DFT results

Q: What does PBE give for intermetallic LaCu₂ (P6/mmm)?
A: The conventional cell volume is 62.56 Å³ and the number of formula units Z is 1.

Q: What does HSE06+D3(BJ) give for HfVS2Se2 (P2/m)?
A: The cell volume is 121.2 Å³, the number of atoms in the cell is 6 and the volume per atom is 20.20 Å³.